Computed values

At the SevenNet-0 (machine-learned potential) level, La6Sn3N2 [I4/mmm] shows a volume of the conventional unit cell (22 atoms) of 668.0 Å³. According to HSEsol, orthorhombic antimony selenide has a unit cell volume of 542.8 Å³ and a number of atoms in the cell of 20. At the GGA-PBEsol level, La3Zn2Ga4 [No. 12] shows a unit cell volume (Z = 2) of 404.3 Å³ and a volume per atom of 22.46 Å³. At the r²SCAN level, Ti4TaN6 [No. 12] shows a cell volume of 226.2 Å³, a number of formula units Z of 2 and a volume per atom of 10.28 Å³. At the vdW-DF-cx level, KCaBiI6 [No. 146] shows a cell volume V (hexagonal axes, 27 atoms) of 1175 Å³. At the GGA-PBEsol level, NaInAsH [P63mc] shows a unit-cell volume (Z = 2) of 166.3 Å³. At the r²SCAN level, CaYMg14 [P4/mmm] shows a unit cell volume (16 atoms) of 385.9 Å³. According to r2SCAN+rVV10, PdInSb [F-43m] has a unit cell volume of 267.5 Å³ and a number of atoms in the cell of 12.